Calculated properties

When Ba2Ta4Se3S5 (Pm) is calculated with r2SCAN+rVV10, the conventional cell volume (14 atoms) is 317.8 Å³.

When Ca3ZnGe2 (calcium zinc germanide) (No. 62) is calculated with r2SCAN meta-GGA, the conventional cell volume (Z = 4) is 608.2 Å³.

When CuInGe2O6 (No. 146) is calculated with r2SCAN meta-GGA, the conventional cell volume (hexagonal axes, 30 atoms) is 323.3 Å³.

We ran r2SCAN meta-GGA on Nb4W2Co8CuAg (No. 69) and found that its conventional cell volume is 836.9 Å³ and its number of formula units Z is 4.

When Ru4NiAl5 intermetallic (No. 12) is calculated with DFT (PBEsol), the conventional cell volume (Z = 2) is 258.0 Å³.

We ran r2SCAN meta-GGA on Ca2SiS4 (No. 227) and found that its conventional cell volume (56 atoms) is 1258 Å³.

We ran DFT (PBE) on HfF4 (hafnium fluoride) (No. 63) and found that its conventional cell volume is 234.0 Å³ and its number of atoms in the cell is 20.

We ran r2SCAN meta-GGA on AlB2-type ZrB2 and found that its conventional cell volume (Z = 1) is 30.79 Å³.